First-principles data

We ran r²SCAN with HSE06 band edges on interstitial H in SrY2Si3O10 (space group P-1) and found that its (−/+) transition level above the valence band is 4.45 eV and its (−/+) transition level below the conduction band is 2.37 eV.
We ran Boltzmann equation in PET-MAD, on a structure that the potential relaxed and DFT didn't on KTlCu2O2 (space group P-4m2) (temperature: 300) and found that its mean relative phonon linewidth at room temperature (BTE, machine-learning potential) is 8.92 %.
When KY2I7 (space group Cmmm) is calculated with r²SCAN+rVV10, the calculated E_gap is 2.2 eV.
When tetragonal TaNi4 (space group #87) is calculated with EAM (force field), the frequency of the lowest Γ-point optical mode (negative values denote imaginary frequencies) is 164.5 cm^-1.
We ran HSE06 on monoclinic NaPuI4 (space group #12) and found that its calculated lowest direct bandgap is 2.84 eV.
When Cu2RhF6 (space group Pnnm) (at 300 K) is calculated with r²SCAN, the median v_g of heat-carrying phonons along the direction of lowest κ is 1.3 km s⁻¹ and the median lifetime of heat-carrying phonons along the direction of lowest thermal conductivity is 7.5 ps.
When monoclinic gallium tribromide (space group #14) is calculated with r²SCAN+rVV10, the B/G is 1.51, the longitudinal sound velocity v_L is 2.13 km s⁻¹, the shear sound velocity is 1.26 km s⁻¹, the average sound velocity is 1.40 km s⁻¹, the θ_D is 132 K and the amorphous limit of the lattice thermal conductivity is 0.26 W/m·K.
We ran r²SCAN on rhombohedral Nb2V3Fe (space group #166) (remark: metallic, and in good metals electrons carry most of the heat) and found that its B/G is 2.47, its longitudinal sound velocity v_L is 6.29 km s⁻¹, its shear sound velocity is 3.22 km s⁻¹, its average sound velocity is 3.61 km s⁻¹, its θ_D is 440 K and its amorphous limit of the lattice thermal conductivity is 1.2 W/m·K.